{"formula": "CrMnFeAs", "sg": "F-43m", "xc": "DFT (r2SCAN)", "D(EF) [per eV per atom]": 0.28}
{"formula": "GePdTi", "sg": "Pnma", "xc": "DFT (PBEsol)", "formation enthalpy [eV per atom]": -0.79}
{"formula": "AgLa₅Ni₂", "sg": "I4/mcm", "xc": "DFT (r2SCAN)", "site-resolved magnetic moment (Ni) [μB]": 0.10, "site-resolved magnetic moment (Ag) [μB]": 0.05}
{"formula": "Cd₂HgMgSe₄", "sg": "Pmm2", "xc": "rMS-RPBEl", "formation enthalpy [eV per atom]": -0.63}